Computed values

According to r2SCAN, Rh5IrPd2 [I4/mmm, tetragonal] has a conventional cell volume of 225.3 Å³ and a number of atoms in the cell of 16.

According to PBE, NaFe2S4 [P2/m] has a volume of the conventional unit cell (Z = 1) of 130.3 Å³.

At the PBEsol level, Mg3Pt2Ga4 [C2/m, monoclinic] shows a conventional cell volume (18 atoms) of 298.7 Å³.

At the r2SCAN level, USn [Pm-3m] shows a unit cell volume (2 atoms) of 53.26 Å³.

At the LDA level, In2GaSb3 [I-4m2] shows a cell volume of 380.7 Å³ and a number of atoms in the cell of 12.

According to r2SCAN, Sn2O3 (ditin trioxide) [P2_1/c, monoclinic] has a unit cell volume of 306.8 Å³ and a number of formula units Z of 4.

At the LDA level, ordered Ta0.5Nb0.5Co3 [P4/mmm, tetragonal] shows a unit cell volume of 89.72 Å³ and a number of atoms in the cell of 8.

At the PET-OMat-S (machine-learned potential) level, LuZnF5 [C2/c, monoclinic] shows a unit-cell volume (Z = 4) of 404.2 Å³ and a volume per atom of 14.44 Å³.

According to rVV10, h-boron nitride [P6_3/mmc, hexagonal] has a volume of the conventional unit cell (4 atoms) of 36.57 Å³.

At the LDA level, MgY2Rh [P4/mmm, tetragonal] shows a unit-cell volume (4 atoms) of 89.87 Å³.

According to HSE06, MgAl2O4 (magnesium aluminium oxide) [Cmm2, orthorhombic] has a unit cell volume of 1055 Å³ and a number of formula units Z of 16.

According to r2SCAN, Ti5TaW3 [P31m, trigonal] has a unit cell volume (9 atoms) of 148.7 Å³.

According to r2SCAN, Ca2Co2BC [Imma] has a unit cell volume of 389.7 Å³ and a number of formula units Z of 4.

At the PBEsol level, Ta5W4Mo [P4/mmm, tetragonal] shows a volume of the unit cell of 164.6 Å³ and a number of formula units Z of 1.

At the r2SCAN level, Ca2Co2GaSi3 [Amm2] shows a cell volume V (Z = 2) of 269.6 Å³ and a volume per atom of 16.85 Å³.

According to LAK, orthorhombic lanthanum gallium oxide has a volume of the conventional unit cell of 244.0 Å³, a number of atoms in the cell of 20 and a volume per atom of 12.20 Å³.

According to SevenNet-l3i5 (machine-learned potential), C15 ScIr2 has a unit cell volume of 407.3 Å³ and a number of atoms in the cell of 24.

According to r2SCAN+rVV10, C12H12AgK5N2O22S4 [P-1, triclinic] has a unit cell volume of 667.0 Å³ and a number of atoms in the cell of 58.

At the TM level, HfTiMoPt [P4mm, tetragonal] shows a volume of the conventional unit cell of 66.59 Å³, a number of atoms in the cell of 4 and a volume per atom of 16.65 Å³.

At the r2SCAN level, Co2IrPd6Pt [P4/nmm, tetragonal] shows a volume of the conventional unit cell (Z = 2) of 283.6 Å³.

According to PET-OMat-S (machine-learned potential), TaNbS5 [I4mm, tetragonal] has a unit cell volume of 487.3 Å³ and a number of atoms in the cell of 14.

According to PBEsol, AgPbSeF [P4/nmm, tetragonal] has a unit-cell volume (8 atoms) of 156.4 Å³.

According to r2SCAN+rVV10, Heusler MgPd2Sb has a cell volume V of 269.9 Å³ and a number of atoms in the cell of 16.

At the r2SCAN+rVV10 level, PdPt3Si4S4 [R3, rhombohedral] shows a volume of the conventional unit cell (hexagonal axes) of 583.6 Å³ and a number of atoms in the cell of 36.

According to r2SCAN, Zr2CrCoIr2Al2 [P-4m2, tetragonal] has a volume of the unit cell (Z = 1) of 124.2 Å³.

According to GFN1-xTB (tight binding), 10H-SiC [P3m1] has a cell volume (20 atoms) of 225.8 Å³ and a volume per atom of 11.29 Å³.

At the rev-vdW-DF2 level, ScSbSe3 [R3m, rhombohedral] shows a unit cell volume (hexagonal axes) of 382.6 Å³, a number of formula units Z of 3 and a volume per atom of 25.51 Å³.

According to MACE-MPA-0 (machine-learned potential), Ru2FeSn [Fm-3m, cubic] has a volume of the conventional unit cell of 243.1 Å³ and a number of atoms in the cell of 16.

According to r2SCAN+rVV10, Zn2GaSbN4 [Pna2_1, orthorhombic] has a volume of the conventional unit cell (Z = 4) of 394.6 Å³ and a volume per atom of 12.33 Å³.

According to r2SCAN, LiPuBi [Pnma] has a unit cell volume of 303.5 Å³, a number of formula units Z of 4 and a volume per atom of 25.29 Å³.

At the r2SCANh level, BaCuSeF [P4/nmm, tetragonal] shows a unit cell volume (Z = 2) of 163.4 Å³.

According to PBEsol, Hf2Mo [Cmcm, orthorhombic] has a unit cell volume (Z = 4) of 229.6 Å³.